{"formula": "ZnPdGd", "sg": "P-62m, No. 189", "xc": "r2SCAN", "field gradient Vzz (Gd) [×10²¹ V/m²]": 1.93, "field gradient's asymmetry (Gd)": 0.59, "quadrupole coupling size (Gd) [MHz]": 59.2, "highest NQR line (Gd) [MHz]": 31.2, "field gradient Vzz (Zn) [×10²¹ V/m²]": 1.25, "field gradient's asymmetry (Zn)": 0.98}
{"formula": "Zr2AgSe4", "sg": "I41/amd", "case": "Li substituting for Ag, 1 in 4", "xc": "PET-OMat-S (machine-learned potential)", "substitution energy [eV]": -1.9}
{"formula": "MgK6O4", "sg": "P63mc, No. 186", "xc": "r2SCAN", "mean on site force constant (K) [N/m]": 50, "mean on site force constant (Mg) [N/m]": 192, "mean on site force constant (O) [N/m]": 88}
{"formula": "NiMgAs2O7", "sg": "P21/c, No. 14", "xc": "r2SCAN+U", "nearest neighbours (As–O) [Å]": 1.65, "nearest neighbours (Ni–O) [Å]": 1.97, "nearest neighbours (Mg–O) [Å]": 2.06}
{"formula": "arsenic selenide (As2Se3)", "sg": "C2/m, No. 12", "case": "(001) facet", "xc": "r2SCAN+D4", "surface energy [J/m²]": 0.1}
{"formula": "L12 Ru3Nb", "sg": "Pm-3m, No. 221", "case": "neutral missing Ru atom, Ru-rich conditions", "xc": "r2SCAN", "unrelaxed formation energy [eV]": 2.42, "change of net moment [μB]": 0.0}
{"formula": "FeTiTe", "sg": "F-43m", "xc": "r2SCAN", "largest Pockels coefficient [pm/V]": 1.89, "largest n3r [pm/V]": 159, "largest n3r over the permittivity along the field [pm/V]": 4.50, "refractive index": 4.384}
{"formula": "BaAl2Sb2O7", "sg": "R32", "xc": "r2SCAN+rVV10", "density [g/cm³]": 4.46, "energy above competing phases [meV/atom]": 28, "cohesive energy [eV/atom]": 5.51}
{"formula": "Co2Si-type dinickel germanide", "case": "neutral missing Ni atom, Ni-rich chemical potential, lattice site 4c, frac. coords. [0.17, 0.25, 0.56]", "xc": "r2SCAN", "formation energy [eV]": 0.5}
{"formula": "La6C2NF3", "sg": "C2/m, No. 12", "xc": "r2SCAN", "remark": "metallic, and in good metals electrons carry most of the heat", "bulk over shear modulus": 1.89, "longitudinal sound speed [km/s]": 4.60, "transverse sound speed [km/s]": 2.56, "mean sound speed [km/s]": 2.85, "Debye temperature [K]": 317, "minimum lattice thermal conductivity [W/(m K)]": 0.76}
{"formula": "lead diselenide (PbSe2)", "sg": "I4/mcm, No. 140", "xc": "HSE06 + SOC", "undoped conductivity over relaxation time (300 K) [×10¹⁸ per Ω m s]": 3.2, "undoped conductivity over relaxation time (600 K) [×10¹⁸ per Ω m s]": 5.0, "undoped conductivity over relaxation time (900 K) [×10¹⁸ per Ω m s]": 8.0}
{"formula": "Al12CaSi4O27", "sg": "P-3, No. 147", "xc": "r2SCAN+rVV10", "magnetic moment [μB per atom]": 0.0}
{"formula": "Pd2Nb", "sg": "Immm, No. 71", "case": "(001) facet", "xc": "r2SCAN", "surface energy [J/m²]": 2.1}
{"formula": "cesium hexafluorohafnate (Cs2HfF6)", "sg": "P-3m1, No. 164", "case": "(01-11) facet, terminated by 2 F over F, from the bulk band edges", "xc": "HSE06", "surface electron affinity [eV]": 0.6}
{"formula": "Cd7Se4Te3", "sg": "R3m, No. 160", "xc": "MACE-MPA-0 (machine-learned potential)", "remark": "without LO-TO splitting", "highest zone-center phonon [cm⁻¹]": 139}
{"formula": "IrCaSr2", "sg": "Pnma, No. 62", "xc": "r2SCAN", "unscreened plasma energy of free electrons [eV]": 2.18, "least unscreened plasma energy over polarisations [eV]": 2.09, "lowest plasmon [eV]": 7.70, "plasmonic quality −ε1/ε2 at 633 nm": 0.03, "sunlight absorbed by an opaque piece [%]": 49, "daylight through a 10 nm film [%]": 35}
{"formula": "AlGeO3", "sg": "P-31m, No. 162", "xc": "r2SCAN", "lattice constant a [Å]": 4.823, "lattice constant c [Å]": 5.787, "density [g/cm³]": 4.205, "mean distance to the nearest neighbour [Å]": 1.808, "shortest distance from Ge to its first shell of neighbours [Å]": 1.787, "longest distance from Ge to its first shell of neighbours [Å]": 1.787}
{"formula": "NH4Ge3O8B", "sg": "P-1, No. 2", "xc": "r2SCAN", "gap slope with pressure [meV/GPa]": 51.9, "calculated gap slope with log volume [eV]": -2.42, "calculated least direct gap slope with log volume [eV]": -2.23, "hydrostatic bulk modulus [GPa]": 46.7}
{"formula": "stannous tungstate (SnWO4)", "sg": "Cmmm, No. 65", "xc": "r2SCAN", "energy above hull [meV/atom]": 181, "cohesive energy [eV/atom]": 5.61, "density [g/cm³]": 8.63, "formation energy with spin-orbit coupling [eV/atom]": -1.832, "expt.": "SnWO4 (phase not stated): formation enthalpy = -1163 kJ/mol, or -2.009 eV/atom (298 K)"}
{"formula": "Mn7Mo2Ti4", "sg": "R-3m, No. 166", "case": "double counting: fixed, bands: pbesol, kelvin: 600", "xc": "PBEsol+DMFT at 600 K with a fixed double counting, paramagnetic", "paramagnet's gap by DMFT [eV]": 0.0, "mass enhancement by DMFT": 1.81, "electronic heat capacity coefficient γ by DMFT, per formula unit [mJ/(mol K²)]": 110.9, "paramagnet's largest lasting local moment along one axis by DMFT [μB]": 0.89, "largest instantaneous local moment along one axis by DMFT [μB]": 2.28}
{"formula": "tetragonal Ga2AsP(100) [zincblende (110)]/cubic CaS(100) junction", "xc": "r2SCAN+rVV10 with HSE06 band edges", "valence offset (film less substrate) [eV]": 1.10, "conduction offset (film less substrate) [eV]": -0.54}
{"formula": "Ga2AsS4", "sg": "P4/nnc, No. 126", "xc": "r2SCAN", "hydrostatic bulk modulus [GPa]": 28.7}
{"formula": "TlSbSeS", "sg": "P-1, No. 2", "xc": "r2SCAN+rVV10", "distance to the next valence band [eV]": 0.31}
{"formula": "Zn4Ni5", "sg": "I4/mmm, No. 139", "xc": "r2SCAN", "bulk modulus [GPa]": 161}
{"formula": "Sn4Ge2Si3C3", "sg": "P1, No. 1", "xc": "HSE06", "calculated band gap [eV]": 0.0}
{"formula": "Ti4B2SnPb", "sg": "P2/m, No. 10", "xc": "MACE-MPA-0 (machine-learned potential)", "bulk modulus [GPa]": 104}
{"formula": "SnAg2SrSe4", "sg": "I222, No. 23", "xc": "r2SCAN+rVV10", "mean on site force constant (Ag) [N/m]": 56, "mean on site force constant (Sr) [N/m]": 36, "mean on site force constant (Sn) [N/m]": 200, "mean on site force constant (Se) [N/m]": 99}
{"formula": "cubic CaO(100) on a rhombohedral BaSiF6(11-20) substrate", "xc": "r2SCAN+rVV10", "work of separation [J/m²]": 0.524, "shortest distance across [Å]": 2.36, "interface dipole [eV]": -0.848}
{"formula": "SrY4In5", "sg": "P4/mmm", "xc": "r2SCAN", "nearest neighbours (Y–In) [Å]": 3.23, "nearest neighbours (Sr–In) [Å]": 3.50}
{"formula": "NiBiLi4O6", "sg": "C2, No. 5", "xc": "r2SCAN+U", "Curie Weiss temperature [K]": -2.3}
{"formula": "Gd14Cu13AuO42", "sg": "R-3", "xc": "r2SCAN", "volume [Å³ per atom]": 11}
{"formula": "PbZnP2", "sg": "I-42d, No. 122", "xc": "GAM", "formation energy [eV per atom]": 0.2}